Crystal  Space group  Case  Theory  Remark  Peak relaxation-time-normalized power factor at 300 K [×10¹⁰ W/(m K² s)]  Peak relaxation-time-normalized power factor at 600 K [×10¹⁰ W/(m K² s)]  Peak relaxation-time-normalized power factor at 900 K [×10¹⁰ W/(m K² s)]
C5H8LiNO4  P1, triclinic  free holes  HSE06 with spin–orbit coupling  -  11  9.8  8.6
TiMgCu<sub>2</sub>Se<sub>4</sub>  I-42m, #121  electrons  r2SCAN with spin–orbit coupling  The undoped crystal's own electrons and holes change the coefficient by 10 μV/K or more up to 10¹⁹ per cm³ at 900 K, and the second set's often at heavier doping and lower temperature too. Those values hang on the gap, and on giving electrons and holes the same relaxation time. r2SCAN usually makes a gap too narrow. HSE06 gives these bands a gap of 1.71 eV  7.6  20  28
InBF<sub>4</sub>  Pnma, #62  holes  r2SCAN with spin–orbit coupling  The holes are so heavy that they may hop rather than move in bands, which the calculation assumes  17  26  29
pyrite-type MgSe<sub>2</sub>  -  holes  r2SCAN with spin–orbit coupling  -  22  46  63